Computed values

| Crystal | Symmetry | Case | Theory | Remark | Result |
|---|---|---|---|---|---|
| BaNaP | P6_3/mmc | - | DFT-r2SCAN | - | ΔE (half-Heusler) -12 meV per atom |
| BaSrTe4 | P4/nbm | electrons | HSE06 + SOC | - | S (900 K, doping 1e+18 cm⁻³) -567 uV/K; S (900 K, doping 1e+19 cm⁻³) -552 uV/K; S (900 K, doping 1e+20 cm⁻³) -359 uV/K; S (900 K, doping 1e+21 cm⁻³) -176 uV/K |
| CsCl-type CsAu | Pm-3m | (211) surface | DFT-r2SCAN | - | surface energy σ 0.2 J m⁻² |
| Si0.812N0.188:H glass (15 at.% H, density 2.211 g/cm³) | - | - | r2SCAN+rVV10 | a learned potential made the glass | elastic modulus 101.772 GPa; average number of nearest neighbors per atom 3.800; average distance between bonded atoms 2.186 Å; E_form -0.074 eV/atom; pressure (p) -1.122 GPa |
| AcCmZr2O7 | Imma | - | DFT-r2SCAN | - | hole effective mass along [100] 6.5 m₀; m*_h,∥c 7.0 m₀; hole mass along the b-axis 14 m₀ |
| W2SeS3 | Pm | - | r2SCAN+rVV10 | - | ⟨q_Bader⟩(W) 1.38 e; ⟨q_Bader⟩(Se) -0.52 e; ⟨q_Bader⟩(S) -0.75 e |
| Ag2HgCl2Br2 | C2 | - | DFT-HSE06 | - | theoretical bandgap 2.5 eV |
| Pb2Pd3S2 | R-3m | hole-type charge carriers | r2SCAN + SOC | The undoped crystal's own electrons and holes change the coefficient by 10 μV/K or more up to 10²¹ per cm³ at 300 K, up to 10²¹ at 600 K and up to 10²¹ at 900 K, and the second set's often at heavier doping and lower temperature too. Those values, of which some even have their sign reversed, hang on the overlap, and on giving electrons and holes the same relaxation time. r2SCAN can close a real gap | S (300 K, doping 1e+18 cm⁻³) -19 uV/K; S (300 K, doping 1e+19 cm⁻³) -19 uV/K; S (300 K, doping 1e+20 cm⁻³) -14 uV/K; S (300 K, doping 1e+21 cm⁻³) 18 uV/K |